DFT results

Task: estimate the r2SCAN meta-GGA result for CdPd<sub>2</sub>Zr (Fm-3m, #225).
Answer: density 9.83 g/cm³, cohesive energy 4.36 eV/atom and states at Fermi level 0.61 per eV per atom